Calculated properties

Calculations on MgZn₂Te₃ [Cc, monoclinic] (at 300 K) with r2SCAN+rVV10 yield an a-axis κph within one 100 nm crystallite of 4.0 W/m-K, an intragrain lattice thermal conductivity along b for a grain size of 100 nm of 3.6 W/m-K and an intragranular κ_lat along the c axis (grain size 100 nm) of 4.1 W/m-K.
Calculations on AlSiSe₃ [P3̄1m, trigonal] (at 600 K) with r2SCAN+rVV10 yield an a-axis κph within one 100 nm crystallite of 4.0 W/m-K, an intragrain lattice thermal conductivity along b for a grain size of 100 nm of 4.0 W/m-K and an intragranular κ_lat along the c axis (grain size 100 nm) of 0.54 W/m-K.
Calculations on Ta₂O₅ [Pmmn, orthorhombic] (at 300 K) with r2SCAN yield an a-axis κph within one 100 nm crystallite of 7.5 W/m-K, an intragrain lattice thermal conductivity along b for a grain size of 100 nm of 3.9 W/m-K and an intragranular κ_lat along the c axis (grain size 100 nm) of 15 W/m-K.
With r2SCAN+U, we obtain for LiFeP₂O₇ [P2₁, monoclinic] (at 300 K) an a-axis κph within one 100 nm crystallite of 3.1 W/m-K, an intragrain lattice thermal conductivity along b for a grain size of 100 nm of 2.6 W/m-K and an intragranular κ_lat along the c axis (grain size 100 nm) of 2.7 W/m-K.
Calculations on Sr₂TcO₄ [I4/mmm, tetragonal] (at 600 K) with r2SCAN yield an a-axis κph within one 100 nm crystallite of 2.7 W/m-K, an intragrain lattice thermal conductivity along b for a grain size of 100 nm of 2.7 W/m-K and an intragranular κ_lat along the c axis (grain size 100 nm) of 2.2 W/m-K.
With r2SCAN, we obtain for YZnAsO [R3̄m, rhombohedral] (at 600 K) an a-axis κph within one 100 nm crystallite of 2.3 W/m-K, an intragrain lattice thermal conductivity along b for a grain size of 100 nm of 2.3 W/m-K and an intragranular κ_lat along the c axis (grain size 100 nm) of 1.4 W/m-K.
Calculations on Zn₅Al₂S₈ [I4̄m2, tetragonal] (at 600 K) with r2SCAN yield an a-axis κph within one 100 nm crystallite of 2.8 W/m-K, an intragrain lattice thermal conductivity along b for a grain size of 100 nm of 2.8 W/m-K and an intragranular κ_lat along the c axis (grain size 100 nm) of 3.0 W/m-K.
With r2SCAN, we obtain for YScOSe₂ [P4/nmm, tetragonal] (at 600 K) an a-axis κph within one 100 nm crystallite of 3.6 W/m-K, an intragrain lattice thermal conductivity along b for a grain size of 100 nm of 3.6 W/m-K and an intragranular κ_lat along the c axis (grain size 100 nm) of 0.78 W/m-K.
With r2SCAN, we obtain for Na2MnCr2Se6 [C2/m] (at 600 K) an a-axis κph within one 100 nm crystallite of 2.1 W/m-K, an intragrain lattice thermal conductivity along b for a grain size of 100 nm of 1.8 W/m-K and an intragranular κ_lat along the c axis (grain size 100 nm) of 0.65 W/m-K.
With r2SCAN+rVV10, we obtain for ScBr₃ [R3̄, rhombohedral] (at 600 K) an a-axis κph within one 100 nm crystallite of 1.1 W/m-K, an intragrain lattice thermal conductivity along b for a grain size of 100 nm of 1.1 W/m-K and an intragranular κ_lat along the c axis (grain size 100 nm) of 0.33 W/m-K.
Calculations on AlSnO(BO₃) [Pnma, orthorhombic] (at 300 K) with r2SCAN yield an a-axis κph within one 100 nm crystallite of 3.9 W/m-K, an intragrain lattice thermal conductivity along b for a grain size of 100 nm of 6.0 W/m-K and an intragranular κ_lat along the c axis (grain size 100 nm) of 3.6 W/m-K.
Calculations on Cu₂Ge₃O₈ [C2/m, monoclinic] (at 300 K) with r2SCAN yield an a-axis κph within one 100 nm crystallite of 4.8 W/m-K, an intragrain lattice thermal conductivity along b for a grain size of 100 nm of 7.6 W/m-K and an intragranular κ_lat along the c axis (grain size 100 nm) of 6.7 W/m-K.
Calculations on LiBaP [P6₃/mmc, hexagonal] (at 600 K) with r2SCAN+rVV10 yield an a-axis κph within one 100 nm crystallite of 1.3 W/m-K, an intragrain lattice thermal conductivity along b for a grain size of 100 nm of 1.3 W/m-K and an intragranular κ_lat along the c axis (grain size 100 nm) of 1.1 W/m-K.
With r2SCAN, we obtain for NaYSiO4 [Pnma] (at 300 K) an a-axis κph within one 100 nm crystallite of 3.3 W/m-K, an intragrain lattice thermal conductivity along b for a grain size of 100 nm of 4.4 W/m-K and an intragranular κ_lat along the c axis (grain size 100 nm) of 3.9 W/m-K.
Calculations on BaHgO₂ [R3̄m, rhombohedral] (at 600 K) with r2SCAN yield an a-axis κph within one 100 nm crystallite of 1.9 W/m-K, an intragrain lattice thermal conductivity along b for a grain size of 100 nm of 1.9 W/m-K and an intragranular κ_lat along the c axis (grain size 100 nm) of 3.3 W/m-K.
With r2SCAN+rVV10, we obtain for NaBaP [P6̄2m, hexagonal] (at 300 K) an a-axis κph within one 100 nm crystallite of 1.4 W/m-K, an intragrain lattice thermal conductivity along b for a grain size of 100 nm of 1.4 W/m-K and an intragranular κ_lat along the c axis (grain size 100 nm) of 2.0 W/m-K.
With r2SCAN+U, we obtain for BaNiP₂O₇ [P1̄, triclinic] (at 300 K) an a-axis κph within one 100 nm crystallite of 2.7 W/m-K, an intragrain lattice thermal conductivity along b for a grain size of 100 nm of 1.1 W/m-K and an intragranular κ_lat along the c axis (grain size 100 nm) of 1.6 W/m-K.
With r2SCAN, we obtain for orthorhombic BaSi₂ (at 600 K) an a-axis κph within one 100 nm crystallite of 0.57 W/m-K, an intragrain lattice thermal conductivity along b for a grain size of 100 nm of 0.68 W/m-K and an intragranular κ_lat along the c axis (grain size 100 nm) of 0.62 W/m-K.
Calculations on Y₂SiCl₂ [P3̄m1, trigonal] (at 300 K) with r2SCAN+rVV10 yield an a-axis κph within one 100 nm crystallite of 7.7 W/m-K, an intragrain lattice thermal conductivity along b for a grain size of 100 nm of 7.7 W/m-K and an intragranular κ_lat along the c axis (grain size 100 nm) of 0.74 W/m-K.
Calculations on orthorhombic Sr₂ScGaO₅ (at 300 K) with r2SCAN yield an a-axis κph within one 100 nm crystallite of 2.4 W/m-K, an intragrain lattice thermal conductivity along b for a grain size of 100 nm of 2.4 W/m-K and an intragranular κ_lat along the c axis (grain size 100 nm) of 2.4 W/m-K.
Calculations on SrYCuS₃ [Pnma, orthorhombic] (at 300 K) with r2SCAN yield an a-axis κph within one 100 nm crystallite of 1.4 W/m-K, an intragrain lattice thermal conductivity along b for a grain size of 100 nm of 3.1 W/m-K and an intragranular κ_lat along the c axis (grain size 100 nm) of 1.1 W/m-K.
With r2SCAN+U, we obtain for BaFeF5 [P21/c] (at 300 K) an a-axis κph within one 100 nm crystallite of 1.1 W/m-K, an intragrain lattice thermal conductivity along b for a grain size of 100 nm of 1.0 W/m-K and an intragranular κ_lat along the c axis (grain size 100 nm) of 1.1 W/m-K.
Calculations on BaSi₇P₁₀ [P1, triclinic] (at 300 K) with r2SCAN yield an a-axis κph within one 100 nm crystallite of 3.2 W/m-K, an intragrain lattice thermal conductivity along b for a grain size of 100 nm of 2.4 W/m-K and an intragranular κ_lat along the c axis (grain size 100 nm) of 2.2 W/m-K.
With r2SCAN, we obtain for CaCoN [P42/mmc] (at 600 K) an a-axis κph within one 100 nm crystallite of 12 W/m-K, an intragrain lattice thermal conductivity along b for a grain size of 100 nm of 12 W/m-K and an intragranular κ_lat along the c axis (grain size 100 nm) of 2.6 W/m-K.